* Sr2MgTeO6 in I4/m: r2SCAN meta-GGA density 5.65 g/cm³, energy above the convex hull of competing phases -64 meV/atom, cohesive energy (E_coh) 5.01 eV/atom
* FeCu3 in I4/mmm: r2SCAN meta-GGA density 8.723 g/cm³, mean nearest-neighbour (NN) spacing 2.544 Å, unit cell dimension a 3.626 Å, c-axis lattice parameter 7.137 Å, Cu-site bond length averaged over the 12 nearest neighbours 2.551 Å
* LiPt3O6 in Cmmm: r2SCAN meta-GGA density 10.16 g/cm³, cohesive energy (E_coh) 4.43 eV/atom, electronic density of states at the Fermi level N(E_F) 0.194 per eV per atom
* Ag3CuAl4 in Pmmm: r2SCAN meta-GGA density 6.584 g/cm³, mean nearest-neighbour (NN) spacing 2.745 Å, unit cell dimension a 3.884 Å, b-axis lattice constant 4.003 Å, c-axis lattice parameter 8.032 Å, Ag-site bond length averaged over the 14 nearest neighbours 2.971 Å